Calculations on gallium monoarsenide with r2SCAN yield an α_V/3 at 300 K of 6.4 10⁻⁶/K, a mean α_L (300–1000 K) of 7.0 10⁻⁶/K, a direction-averaged linear thermal expansivity at 300 K from a full quasi-harmonic calculation of 6.6 10⁻⁶/K, a Grüneisen parameter γ at 300 K of 0.82, a thermal pressure slope α_V·K_T at 300 K of 1.4 MPa/K and a zero-point volume expansion of 0.37 % of volume. As measured, GaAs (F-43m) has a linear thermal expansion coefficient of 5.9 10⁻⁶/K (cubic) and a Grüneisen parameter of 0.72 (298 K). Calculations on Ru2Gd5O12 (C2/m) with r2SCAN yield an α_V/3 at 300 K of 6.5 10⁻⁶/K, a mean α_L (300–1000 K) of 7.6 10⁻⁶/K, a direction-averaged linear thermal expansivity at 300 K from a full quasi-harmonic calculation of 6.7 10⁻⁶/K, a Grüneisen parameter γ at 300 K of 1.28, a thermal pressure slope α_V·K_T at 300 K of 3.1 MPa/K and a zero-point volume expansion of 0.58 % of volume. Calculations on ordered NiGe0.75Si0.25 (P2_1/m) with r2SCAN yield an α_V/3 at 300 K of 11.7 10⁻⁶/K, an electronic component α_e of the coefficient of thermal expansion of 0.1 10⁻⁶/K, a Grüneisen parameter γ at 300 K of 1.78, a thermal pressure slope α_V·K_T at 300 K of 5.2 MPa/K and a zero-point volume expansion of 0.55 % of volume. With r²SCAN+rVV10, we obtain for delta-Sb2Te an α_V/3 at 300 K of 14.7 10⁻⁶/K, a direction-averaged linear thermal expansivity at 300 K from a full quasi-harmonic calculation of 18.1 10⁻⁶/K, an electronic component α_e of the coefficient of thermal expansion of -0.1 10⁻⁶/K, a Grüneisen parameter γ at 300 K of 1.07, a thermal pressure slope α_V·K_T at 300 K of 1.4 MPa/K and a zero-point volume expansion of 0.23 % of volume. Calculations on GaTi2N (P6_3/mmc) with r2SCAN yield an α_V/3 at 300 K of 8.0 10⁻⁶/K, a mean α_L (300–1000 K) of 9.3 10⁻⁶/K, a direction-averaged linear thermal expansivity at 300 K from a full quasi-harmonic calculation of 8.3 10⁻⁶/K, an electronic component α_e of the coefficient of thermal expansion of 0.1 10⁻⁶/K, a Grüneisen parameter γ at 300 K of 1.53 and a thermal pressure slope α_V·K_T at 300 K of 4.0 MPa/K.